Simulation summary

We ran r²SCAN with HSE06 band edges on the vanadium vacancy (Vac(V)) in AlVO4 in P-1, no. 2 (site 2i at 0.0 0.5 0.76, in the growth that favours it most) (remark: further charges may be stable) and found that its formation energy with Fermi level at valence band top (charge +1) is 3.85 eV, its formation energy with Fermi level at valence band top (charge 0) is 6.28 eV, its formation energy with Fermi level at valence band top (charge -1) is 9.00 eV, its formation energy with Fermi level at valence band top (charge -2) is 12.70 eV, its formation energy with Fermi level at valence band top (charge -3) is 16.36 eV and its formation energy with Fermi level at valence band top (charge -5) is 26.77 eV.
When Co on Li's site in Li3TlTiS4 in P-43m (in the growth that favours it most) is calculated with r²SCAN+rVV10 with HSE06 band edges (remark: further charges may be stable), the formation energy with Fermi level at valence band top (charge +4) is -1.08 eV, the formation energy with Fermi level at valence band top (charge +3) is -0.52 eV, the formation energy with Fermi level at valence band top (charge +2) is -1.28 eV, the formation energy with Fermi level at valence band top (charge +1) is -1.44 eV, the formation energy with Fermi level at valence band top (charge 0) is 0.44 eV and the formation energy with Fermi level at valence band top (charge -1) is 3.85 eV.
When an interstitial H atom (H(i)) in TlPt2Se3 in P-3m1, no. 164 (in the growth that favours it most) is calculated with r²SCAN with HSE06 band edges, the formation energy with Fermi level at valence band top (charge +1) is 1.30 eV, the formation energy with Fermi level at valence band top (charge 0) is 1.96 eV and the formation energy with Fermi level at valence band top (charge -1) is 3.03 eV.
We ran r²SCAN+rVV10 with HSE06 band edges on Se on Zn's site in HgZn2Se3 in Cc (site 4a at 0.0 0.42 0.0, in the growth that favours it most) and found that its formation energy with Fermi level at valence band top (charge +2) is 1.00 eV, its formation energy with Fermi level at valence band top (charge +1) is 1.18 eV, its formation energy with Fermi level at valence band top (charge 0) is 1.72 eV, its formation energy with Fermi level at valence band top (charge -1) is 3.20 eV and its formation energy with Fermi level at valence band top (charge -2) is 4.36 eV.
We ran r²SCAN with HSE06 band edges on a Ti-for-Ta substitution (Ti(Ta)) in Li7TaO6 in R3, no. 146 (in the growth that favours it most) and found that its formation energy with Fermi level at valence band top (charge 0) is 0.95 eV, its formation energy with Fermi level at valence band top (charge -1) is 2.77 eV and its formation energy with Fermi level at valence band top (charge -2) is 8.64 eV.
We ran r²SCAN with HSE06 band edges on F on O's site in BaZn3Sn4O12 in Im-3 (in the growth that favours it most) and found that its formation energy with Fermi level at valence band top (charge +1) is -2.04 eV and its formation energy with Fermi level at valence band top (charge 0) is 0.91 eV.
When Li on Cd's site in Ag2CdGeTeSe3 in Cm (in the growth that favours it most) is calculated with r²SCAN+rVV10 with HSE06 band edges, the formation energy with Fermi level at valence band top (charge 0) is 0.61 eV and the formation energy with Fermi level at valence band top (charge -1) is 0.64 eV.
When Cl on O's site in M'-LuTaO4 in P2/c (site 4g at 0.25 0.08 0.59, in the growth that favours it most) is calculated with r²SCAN with HSE06 band edges (remark: further charges may be stable), the formation energy with Fermi level at valence band top (charge +1) is -1.72 eV, the formation energy with Fermi level at valence band top (charge 0) is 3.12 eV and the formation energy with Fermi level at valence band top (charge -1) is 9.53 eV.